Simulation summary

C15 Co$_2$Ta by r²SCAN => magnitude of the Ta spin magnetic moment with spin-orbit coupling 0.21 μB, magnitude of the Co spin magnetic moment with spin-orbit coupling 1.51 μB, spin contribution to the total magnetic moment with SOC 3.09 μB per formula unit
Be$_3$Cd$_4$O$_{12}$Si$_3$Te (No. 218) by r²SCAN => Cd-projected mean phonon frequency 119 cm⁻¹, Be-projected mean phonon frequency 660 cm⁻¹, Si-projected mean phonon frequency 591 cm⁻¹, O-projected mean phonon frequency 507 cm⁻¹, Te-projected mean phonon frequency 116 cm⁻¹
Li$_2$PtSc (No. 123), P = 10 GPa by PBEsol => volume 14.5 Å3/atom
GdScO$_3$(100)/CuInS$_2$(110) interface by r2SCAN+rVV10 with HSE06 band edges (remark: 4f levels left out) => valence-band edge of the film above that of the substrate -2.40 eV, conduction-band edge of the film above that of the substrate 2.70 eV
BaBiO$_6$Sb (No. 163), N substitutional on O by DD-RSH-CAM (remark: further charges may be stable) => (3+/2+) CTL above the VBM 1.17 eV, (3+/2+) CTL below the CBM 3.77 eV, (2+/+) CTL above the VBM 2.29 eV, (2+/+) CTL below the CBM 2.65 eV
SrAgBeF5 (Cmcm) by r²SCAN => computed energy band gap 2.87 eV
CoO$_6$Sr$_3$Y (No. 167) by r2SCAN+U => F$_{vib}$ including zero-point energy at 50 K 56 meV atom⁻¹, F$_{vib}$ including zero-point energy at 100 K 55 meV atom⁻¹, F$_{vib}$ including zero-point energy at 200 K 45 meV atom⁻¹, F$_{vib}$ including zero-point energy at 298 K 27 meV atom⁻¹, F$_{vib}$ including zero-point energy at 600 K -67 meV atom⁻¹, F$_{vib}$ including zero-point energy at 1000 K -248 meV atom⁻¹
Ge$_4$IrNi$_{15}$ (No. 123) by r²SCAN => Ni 3d electron count per atom (filled states) 8.8, occupied Ni 3d band center relative to the Fermi level -2.13 eV, Ir 5d electron count per atom (filled states) 8.0, occupied Ir 5d band center relative to the Fermi level -3.61 eV, Ge 4s electron count per atom (filled states) 1.5, occupied Ge 4s band center relative to the Fermi level -9.91 eV
amorphous As22Ge21Se51S6 by r2SCAN with HSE06's shift (remark: a learned potential made the glass; this method failed a lab check: Tauc gap, between like materials) => computed optical band gap E$_g$ from the Tauc plot 1.596 eV
InNi$_2$Y (No. 166) by r2SCAN-L => formation energy -0.37 eV/atom
CdI2-type SiS2 (P-3m1), at 4.5 GPa by r2SCAN+D3(BJ) => volumetric strain -8.749 %
Cu9Si2O8(NO3) (P1), (101) surface by r²SCAN => surface energy per unit area 0.37 J/m^2
CoFe$_6$Ge (No. 166) by r2SCAN, with independent particles => n$_{film}$(365 nm) 2.57
Ag7S5 (C2/m) by r²SCAN => bare conduction-electron plasma energy E$_p$ 3.17 eV, lowest bare plasma energy over all polarisations 1.16 eV, ħω of the lowest plasmon 15.59 eV, LSPR quality factor −ε′/ε″ (λ = 633 nm) 0.35, solar absorptance at zero transmittance 55 %, T$_{lum}$ (film thickness 10 nm) 78 %
Sr5Si3F (I4/mcm) by r²SCAN => (ρλ)_max (worst transport axis) 103 ×10⁻¹⁶ Ω m², transport spin polarisation -82 %
Bi$_2$ClO$_4$Pr (No. 123), T/K = 300 by r²SCAN => median v$_g$ (heat carriers, lowest-κ direction) 1.0 km s⁻¹, median lifetime of phonons carrying heat along the worst-conducting direction 18 ps
ordered Ga$_{0.75}$Al$_{0.25}$Sb$_{0.25}$As$_{0.75}$ (No. 156) by PBEsol => lowest zone-center optical phonon frequency (negative if imaginary) 40.50 cm⁻¹
Mn$_5$Ta$_4$Y (No. 123) by PET-OMat-S (machine-learned potential) => G$_H$ 74.52 GPa, Young's modulus (Voigt–Reuss–Hill average) 194.8 GPa, elastic stiffness coefficient c$_{11}$ 338.4 GPa, elastic stiffness coefficient c$_{12}$ 106.1 GPa, elastic stiffness coefficient c$_{13}$ 90.41 GPa, elastic stiffness coefficient c$_{33}$ 273.1 GPa
Rb2AgAs3Se6 (P21/c), Ag on As's site, site 4e at 0.28 0.09 0.65, in the growth that favours it most by r2SCAN+rVV10 with HSE06 band edges => formation energy (E$_F$ = E$_g$/2) 0.74 eV
CsCl-type CdLa(110) slab, outermost layer CdLa, subsurface CdLa by r²SCAN => work function 3.15 eV
ordered Sr$_{0.5}$Ca$_{0.5}$Sb$_2$ (No. 2), under biaxial strain of +1% in the (001) plane by r2SCAN+rVV10 (remark: doubtful) => DOS within ~0.4 eV of E$_F$ 0.245 states/eV per atom
As$_2$BaGeO$_8$ (No. 12), under biaxial strain of -1% in the (001) plane by r²SCAN => strain energy 1.742 meV atom⁻¹, mean in-plane normal stress in the tension-positive convention -2.024 GPa
BiInO$_3$ (No. 62) by r2SCAN+D4 => average ε$_∞$ 5.698, long-wavelength refractive index n$_∞$ averaged over polarisation directions 2.387
CeLi$_8$S$_6$ (No. 148) by HSE06 => computed energy band gap 2.58 eV
NbRuPtZn (I-4m2) by r²SCAN => Zn 3d electron count per atom (filled states) 9.9, occupied Zn 3d band center relative to the Fermi level -7.45 eV
Rb2BeGeO4 (Fddd) by r2SCAN shifted to the HSE06 gap => long-wavelength index of refraction 1.61, optical permittivity ε$_{opt}$ 2.59, refractive index at 589 nm 1.62, optical birefringence (λ → ∞) 0.063, birefringence (λ = 589 nm) 0.066, Abbe number V$_d$ 55
CaO$_2$ (No. 15), N substitutional on O, Δμ from equilibrium with the host's decomposition products by r2SCAN with HSE06 band edges => defect formation energy of the +1 charge state for E$_F$ at the valence band edge 2.26 eV, defect formation energy of the 0 charge state for E$_F$ at the valence band edge 3.58 eV, defect formation energy of the -1 charge state for E$_F$ at the valence band edge 6.55 eV
Ba$_2$CaPbTe$_4$ (No. 10) by PBEsol => volume 36.9 Å3/atom
B2 YAu (Pm-3m) by r²SCAN => reflectance dip wavelength 430 nm, reflectance R(λ$_{dip}$) 29 %
C$_{14}$H$_{14}$N$_2$O$_4$S (No. 2) by r2SCAN + SOC => spin-orbit-induced spin splitting in the valence band 0.00 meV, k-linear spin-splitting coefficient of the valence band 0.00 eV Å, conduction-band spin splitting 0.00 meV, conduction-band spin-splitting coefficient α 0.00 eV Å
Na2Zn2Si2O7 (Ama2) by r²SCAN => ferroelectric switching barrier (upper bound) 252 meV atom⁻¹, upper bound on the polar well depth 212 meV atom⁻¹, energy of the nonpolar reference structure relative to the polar phase 212 meV atom⁻¹
CsLi$_2$Sb (No. 59) by r2SCAN+D3(BJ) (remark: doubtful) => directional harmonic mean hole mass ⟨1/m$_h$*⟩⁻¹ 0.406 m0